K2PdC2 [P-3m1, trigonal]
functional: r2SCAN+SOC
σ/τ at zero doping and T = 900 K: 0.0028 ×10¹⁸ per Ω m s

MgHfPd2Bi2 [I-42d, tetragonal]
functional: r2SCAN+SOC
remark: The undoped crystal's own electrons and holes change the coefficient by 10 μV/K or more up to 10¹⁹ per cm³ at 300 K, up to 10²⁰ at 600 K and up to 10²⁰ at 900 K, and the second set's often at heavier doping and lower temperature too. Those values hang on the overlap, and on giving electrons and holes the same relaxation time. HSE06 gives these bands no gap
σ/τ at zero doping and T = 300 K: 2.0 ×10¹⁸ per Ω m s
σ/τ at zero doping and T = 600 K: 4.4 ×10¹⁸ per Ω m s
σ/τ at zero doping and T = 900 K: 7.8 ×10¹⁸ per Ω m s

CoAuS2 [R-3m]
functional: r2SCAN+SOC
remark: The undoped crystal's own electrons and holes change the coefficient by 10 μV/K or more up to 10¹⁹ per cm³ at 600 K and up to 10²⁰ at 900 K, and the second set's often at heavier doping and lower temperature too. Those values, of which some even have their sign reversed, hang on the gap, and on giving electrons and holes the same relaxation time. r2SCAN usually makes a gap too narrow. HSE06 gives these bands a gap of 1.19 eV
σ/τ at zero doping and T = 300 K: 0.00039 ×10¹⁸ per Ω m s
σ/τ at zero doping and T = 600 K: 0.11 ×10¹⁸ per Ω m s
σ/τ at zero doping and T = 900 K: 0.96 ×10¹⁸ per Ω m s

Sb2Se3 (diantimony triselenide) [P2_1/m, monoclinic]
functional: HSE06+SOC
σ/τ (undoped, best-conducting axis, 600 K): 0.084 ×10¹⁸ per Ω m s
σ/τ (undoped, best-conducting axis, 900 K): 0.57 ×10¹⁸ per Ω m s
undoped electrical conductivity over relaxation time along the second principal axis at 600 K: 0.060 ×10¹⁸ per Ω m s
undoped electrical conductivity over relaxation time along the second principal axis at 900 K: 0.39 ×10¹⁸ per Ω m s

Ga3AsSe3 [Cm, monoclinic]
functional: HSE06+SOC
σ/τ (undoped, best-conducting axis, 900 K): 0.0036 ×10¹⁸ per Ω m s
undoped electrical conductivity over relaxation time along the second principal axis at 900 K: 0.0024 ×10¹⁸ per Ω m s
intrinsic conductivity per relaxation time σ/τ at 900 K along the least conductive axis: 0.0012 ×10¹⁸ per Ω m s

RbCu2VS4 [Ama2, orthorhombic]
functional: r2SCAN+SOC
remark: The undoped crystal's own electrons and holes change the coefficient by 10 μV/K or more up to 10¹⁸ per cm³ at 900 K, and the second set's often at heavier doping and lower temperature too. Those values hang on the gap, and on giving electrons and holes the same relaxation time. r2SCAN usually makes a gap too narrow
σ_aa/τ at zero doping and T = 600 K: 5.6e-05 ×10¹⁸ per Ω m s
σ_aa/τ at zero doping and T = 900 K: 0.0063 ×10¹⁸ per Ω m s
intrinsic σ/τ along b at 600 K: 1.7e-05 ×10¹⁸ per Ω m s
intrinsic σ/τ along b at 900 K: 0.0014 ×10¹⁸ per Ω m s
intrinsic electrical conductivity in the c direction divided by the relaxation time at 600 K: 0.00010 ×10¹⁸ per Ω m s
intrinsic electrical conductivity in the c direction divided by the relaxation time at 900 K: 0.011 ×10¹⁸ per Ω m s

Ba2BiAlO6 [Fm-3m, cubic]
functional: r2SCAN+SOC
remark: The undoped crystal's own electrons and holes change the coefficient by 10 μV/K or more up to 10¹⁸ per cm³ at 300 K, up to 10²⁰ at 600 K and up to 10²⁰ at 900 K, and the second set's often at heavier doping and lower temperature too. Those values, of which some even have their sign reversed, hang on the gap, and on giving electrons and holes the same relaxation time. r2SCAN usually makes a gap too narrow. HSE06 gives these bands a gap of 1.24 eV
σ/τ at zero doping and T = 300 K: 0.011 ×10¹⁸ per Ω m s
σ/τ at zero doping and T = 600 K: 0.53 ×10¹⁸ per Ω m s
σ/τ at zero doping and T = 900 K: 2.1 ×10¹⁸ per Ω m s

SrCuSb [P6_3/mmc, hexagonal]
functional: r2SCAN+SOC
remark: The undoped crystal's own electrons and holes change the coefficient by 10 μV/K or more up to 10¹⁹ per cm³ at 300 K, up to 10¹⁹ at 600 K and up to 10²⁰ at 900 K, and the second set's often at heavier doping and lower temperature too. Those values hang on the overlap, and on giving electrons and holes the same relaxation time. r2SCAN can close a real gap. HSE06 gives these bands a gap of 0.23 eV
σ_aa/τ at zero doping and T = 300 K: 4.0 ×10¹⁸ per Ω m s
σ_aa/τ at zero doping and T = 600 K: 8.3 ×10¹⁸ per Ω m s
σ_aa/τ at zero doping and T = 900 K: 14 ×10¹⁸ per Ω m s
intrinsic electrical conductivity in the c direction divided by the relaxation time at 300 K: 0.91 ×10¹⁸ per Ω m s
intrinsic electrical conductivity in the c direction divided by the relaxation time at 600 K: 2.0 ×10¹⁸ per Ω m s
intrinsic electrical conductivity in the c direction divided by the relaxation time at 900 K: 3.5 ×10¹⁸ per Ω m s

SrB6 (strontium boride) [Pm-3m, cubic]
functional: r2SCAN+SOC
remark: The undoped crystal's own electrons and holes change the coefficient by 10 μV/K or more up to 10¹⁹ per cm³ at 300 K, up to 10²⁰ at 600 K and up to 10²⁰ at 900 K, and the second set's often at heavier doping and lower temperature too. Those values hang on the gap, and on giving electrons and holes the same relaxation time. r2SCAN usually makes a gap too narrow. HSE06 gives these bands a gap of 0.41 eV
σ/τ at zero doping and T = 300 K: 1.8 ×10¹⁸ per Ω m s
σ/τ at zero doping and T = 600 K: 6.0 ×10¹⁸ per Ω m s
σ/τ at zero doping and T = 900 K: 12 ×10¹⁸ per Ω m s

Ca3Ga2P4 [C2/c, monoclinic]
functional: r2SCAN+SOC
σ/τ (undoped, best-conducting axis, 900 K): 0.0033 ×10¹⁸ per Ω m s
undoped electrical conductivity over relaxation time along the second principal axis at 900 K: 0.0020 ×10¹⁸ per Ω m s
intrinsic conductivity per relaxation time σ/τ at 900 K along the least conductive axis: 0.0019 ×10¹⁸ per Ω m s

K4ZnAs2 [R-3m, rhombohedral]
functional: HSE06+SOC
σ_aa/τ at zero doping and T = 900 K: 0.0025 ×10¹⁸ per Ω m s
intrinsic electrical conductivity in the c direction divided by the relaxation time at 900 K: 0.0027 ×10¹⁸ per Ω m s

ordered Hg0.2Cd0.8S [R3m, rhombohedral]
functional: r2SCAN+SOC
remark: The undoped crystal's own electrons and holes change the coefficient by 10 μV/K or more up to 10¹⁸ per cm³ at 900 K, and the second set's often at heavier doping and lower temperature too. Those values hang on the gap, and on giving electrons and holes the same relaxation time. r2SCAN usually makes a gap too narrow. HSE06 gives these bands a gap of 1.54 eV
σ/τ at zero doping and T = 600 K: 0.00053 ×10¹⁸ per Ω m s
σ/τ at zero doping and T = 900 K: 0.019 ×10¹⁸ per Ω m s

TaON (tantalum oxide nitride) [I4_1md, tetragonal]
functional: r2SCAN+SOC
σ/τ at zero doping and T = 900 K: 3.5e-05 ×10¹⁸ per Ω m s

BiOS [I4/mmm, tetragonal]
functional: HSE06+SOC
σ/τ at zero doping and T = 600 K: 0.0021 ×10¹⁸ per Ω m s
σ/τ at zero doping and T = 900 K: 0.066 ×10¹⁸ per Ω m s

HfTi2Ni4As4 [Pm]
functional: HSE06+SOC
σ/τ (undoped, best-conducting axis, 300 K): 33 ×10¹⁸ per Ω m s
σ/τ (undoped, best-conducting axis, 600 K): 38 ×10¹⁸ per Ω m s
σ/τ (undoped, best-conducting axis, 900 K): 45 ×10¹⁸ per Ω m s
undoped electrical conductivity over relaxation time along the second principal axis at 300 K: 21 ×10¹⁸ per Ω m s
undoped electrical conductivity over relaxation time along the second principal axis at 600 K: 22 ×10¹⁸ per Ω m s
undoped electrical conductivity over relaxation time along the second principal axis at 900 K: 24 ×10¹⁸ per Ω m s

Cu3AuS2 [P1, triclinic]
functional: HSE06+SOC
σ/τ (undoped, best-conducting axis, 600 K): 0.00013 ×10¹⁸ per Ω m s
σ/τ (undoped, best-conducting axis, 900 K): 0.0087 ×10¹⁸ per Ω m s
undoped electrical conductivity over relaxation time along the second principal axis at 600 K: 9.2e-05 ×10¹⁸ per Ω m s
undoped electrical conductivity over relaxation time along the second principal axis at 900 K: 0.0063 ×10¹⁸ per Ω m s
intrinsic conductivity per relaxation time σ/τ at 600 K along the least conductive axis: 4e-05 ×10¹⁸ per Ω m s
intrinsic conductivity per relaxation time σ/τ at 900 K along the least conductive axis: 0.0030 ×10¹⁸ per Ω m s

BaSn2 [P-3m1, trigonal]
functional: HSE06+SOC
σ_aa/τ at zero doping and T = 300 K: 8.0 ×10¹⁸ per Ω m s
σ_aa/τ at zero doping and T = 600 K: 17 ×10¹⁸ per Ω m s
σ_aa/τ at zero doping and T = 900 K: 26 ×10¹⁸ per Ω m s
intrinsic electrical conductivity in the c direction divided by the relaxation time at 300 K: 3.0 ×10¹⁸ per Ω m s
intrinsic electrical conductivity in the c direction divided by the relaxation time at 600 K: 5.8 ×10¹⁸ per Ω m s
intrinsic electrical conductivity in the c direction divided by the relaxation time at 900 K: 9.2 ×10¹⁸ per Ω m s

BaSr3Si2 [Pmc21]
functional: HSE06+SOC
σ_aa/τ at zero doping and T = 300 K: 6.4e-05 ×10¹⁸ per Ω m s
σ_aa/τ at zero doping and T = 600 K: 0.036 ×10¹⁸ per Ω m s
σ_aa/τ at zero doping and T = 900 K: 0.39 ×10¹⁸ per Ω m s
intrinsic σ/τ along b at 300 K: 9.7e-06 ×10¹⁸ per Ω m s
intrinsic σ/τ along b at 600 K: 0.0065 ×10¹⁸ per Ω m s
intrinsic σ/τ along b at 900 K: 0.083 ×10¹⁸ per Ω m s

rock-salt scandium monoarsenide [Fm-3m, cubic]
functional: HSE06+SOC
σ/τ at zero doping and T = 300 K: 120 ×10¹⁸ per Ω m s
σ/τ at zero doping and T = 600 K: 130 ×10¹⁸ per Ω m s
σ/τ at zero doping and T = 900 K: 130 ×10¹⁸ per Ω m s

CdAl4As4Se [R3m, rhombohedral]
functional: r2SCAN+SOC
σ/τ at zero doping and T = 900 K: 7.9e-05 ×10¹⁸ per Ω m s

LaMgCuP2 [P3m1, trigonal]
functional: HSE06+SOC
σ/τ at zero doping and T = 600 K: 0.00040 ×10¹⁸ per Ω m s
σ/τ at zero doping and T = 900 K: 0.022 ×10¹⁸ per Ω m s

SrAu2P4 [Fddd, orthorhombic]
functional: HSE06+SOC
intrinsic electrical conductivity in the c direction divided by the relaxation time at 300 K: 0.00017 ×10¹⁸ per Ω m s
intrinsic electrical conductivity in the c direction divided by the relaxation time at 600 K: 0.026 ×10¹⁸ per Ω m s
intrinsic electrical conductivity in the c direction divided by the relaxation time at 900 K: 0.16 ×10¹⁸ per Ω m s

Bi3AsS6 [Cmc2_1, orthorhombic]
functional: HSE06+SOC
σ/τ at zero doping and T = 900 K: 0.0032 ×10¹⁸ per Ω m s

Ge5TeSe4 [C2/m]
functional: HSE06+SOC
σ/τ (undoped, best-conducting axis, 300 K): 0.0033 ×10¹⁸ per Ω m s
σ/τ (undoped, best-conducting axis, 600 K): 0.27 ×10¹⁸ per Ω m s
σ/τ (undoped, best-conducting axis, 900 K): 1.7 ×10¹⁸ per Ω m s
undoped electrical conductivity over relaxation time along the second principal axis at 300 K: 0.0028 ×10¹⁸ per Ω m s
undoped electrical conductivity over relaxation time along the second principal axis at 600 K: 0.24 ×10¹⁸ per Ω m s
undoped electrical conductivity over relaxation time along the second principal axis at 900 K: 1.4 ×10¹⁸ per Ω m s